4H-CSi, Ta replacing C, Wyckoff site 2a, x = 0, y = 0, z = 0.19 / r2SCAN with HSE06 band edges / relaxation energy (electron capture at charge +2): 0.44 eV / mean phonon energy (electron capture at charge +2): 57 meV / lower bound on the Huang Rhys factor (electron capture at charge +2): 7.7